{"formula": "orthorhombic Nb₅Pt", "sg": "Cmmm", "xc": "r2SCAN", "PDOS(E_F) of niobium 4d orbitals per eV per atom of Nb": 0.67, "PDOS(E_F) of platinum 5d orbitals per eV per atom of Pt": 0.67}
{"formula": "corundum (aluminum(III) oxide)", "case": "Mg_{Al}–Ca_{Al} pair", "xc": "HSE06", "spin magnetic moment in the 0 charge state [μ_B]": 0, "spin magnetic moment in the -1 charge state [μ_B]": 1, "spin magnetic moment in the -2 charge state [μ_B]": 0}
{"formula": "tetragonal VAu₄", "sg": "I4/m", "xc": "r2SCAN", "vibrational free energy at 50 K [meV atom⁻¹]": 19, "vibrational free energy at 100 K [meV atom⁻¹]": 12, "vibrational free energy at 200 K [meV atom⁻¹]": -17, "vibrational free energy at 298 K [meV atom⁻¹]": -57, "vibrational free energy at 600 K [meV atom⁻¹]": -225, "vibrational free energy at 1000 K [meV atom⁻¹]": -507}
{"formula": "orthorhombic Cu₃Mg₂O₅", "sg": "Cmmm", "xc": "r2SCAN+U", "density ρ [g/cc]": 5.18, "energy above the convex hull of competing phases [meV atom⁻¹]": 284}